Simulation summary

At the r2SCAN+rVV10 with HSE06 band edges level, TiO2(100) [P4_2/mnm]/Ca2AsI(10-14) shows a valence band offset (film relative to the substrate) of -2.46 eV and a conduction band offset (film relative to the substrate) of -1.19 eV.

According to hybrid DFT (HSE06), CuBr(110)/InGaAs2(112) [zincblende (110)] (remark: not checked against measurements) has a valence band offset (film relative to the substrate) of -0.45 eV and a conduction band offset (film relative to the substrate) of 1.14 eV.

At the r2SCAN+rVV10 with HSE06 band edges level, R-3m NaInSe2(10-14) on Pm-3m BaSnO3(100) shows a valence band offset (film relative to the substrate) of 0.908 eV and a conduction band offset (film relative to the substrate) of 0.105 eV.

At the r2SCAN+rVV10 with HSE06 band edges level, Rh2O3(001)/Sc2O3(110) shows a valence band offset (film relative to the substrate) of 1.14 eV and a conduction band offset (film relative to the substrate) of -1.99 eV.

At the r2SCAN+rVV10 with HSE06 band edges level, ZnSe(110)/Cs2O(0001) shows a valence band offset (film relative to the substrate) of -2.03 eV and a conduction band offset (film relative to the substrate) of -1.96 eV.

According to r2SCAN+rVV10 with HSE06 band edges, RbI(110)/CdTe(110) has a valence band offset (film relative to the substrate) of -1.12 eV and a conduction band offset (film relative to the substrate) of 2.19 eV.

At the r2SCAN+rVV10 with HSE06 band edges level, Fm-3m MnS(100) on I-42d CaGeN2(100) shows a valence band offset (film relative to the substrate) of 0.637 eV and a conduction band offset (film relative to the substrate) of -0.552 eV.

At the r2SCAN+rVV10 with HSE06 band edges level, InP(110)/t-HfO2(001), lattice match 2 shows a valence band offset (film relative to the substrate) of 3.00 eV and a conduction band offset (film relative to the substrate) of -1.92 eV.

At the r2SCAN+rVV10 with HSE06 band edges level, I-42d AgInTe2(001) on P42/mnm TiO2(100) shows a valence band offset (film relative to the substrate) of 2.03 eV and a conduction band offset (film relative to the substrate) of -0.551 eV.

According to r2SCAN+rVV10 with HSE06 band edges, Sb2S3(100)/AlInP2(100) [zincblende (110)] has a valence band offset (film relative to the substrate) of 0.0620 eV and a conduction band offset (film relative to the substrate) of -0.340 eV.

According to r2SCAN+rVV10 with HSE06 band edges, Ba2ZrO4(001)/AlSb(110) has a valence band offset (film relative to the substrate) of -2.85 eV and a conduction band offset (film relative to the substrate) of 0.21 eV.

At the r2SCAN+rVV10 with dielectric-dependent hybrid r2SCAN band edges level, AlSb(100)/ZnSnSb2(100), lattice match 3 (remark: not checked against measurements) shows a valence band offset (film relative to the substrate) of -0.65 eV and a conduction band offset (film relative to the substrate) of 0.70 eV.